Crystal & Space group & Theory & Result & experiment \\
\hline
BeAl$_2$O$_4$ & Pnma & DFT-r2SCAN & fraction of the positive contribution to thermal expansion canceled by modes with negative Grüneisen parameters at room temperature (r2SCAN) 0.00 %; α$_V$/3 at room temperature (r2SCAN, full QHA) 5.8 10⁻⁶/K; r2SCAN mismatch in average coefficient of linear thermal expansion over 300–1000 K against a target of 5 × 10⁻⁶/K 2.99 10⁻⁶/K & linear thermal expansion coefficient 6 10⁻⁶/K (chrysoberyl, single crystal, along principal axis 1 of 3) \\
orthorhombic PdSi & - & DFT-r2SCAN & fraction of the positive contribution to thermal expansion canceled by modes with negative Grüneisen parameters at room temperature (r2SCAN) 0.00 %; α$_V$/3 at room temperature (r2SCAN, full QHA) 10.8 10⁻⁶/K; Eα² at room temperature (Young's modulus E, mean linear CTE α from r2SCAN) 18.3 J/(m³ K²) & linear thermal expansion coefficient 16 10⁻⁶/K \\
SrAcCrO$_4$ & I4mm & DFT-r2SCAN & fraction of the positive contribution to thermal expansion canceled by modes with negative Grüneisen parameters at room temperature (r2SCAN) 0.00 %; α$_V$/3 at room temperature (r2SCAN, full QHA) 10.3 10⁻⁶/K & - \\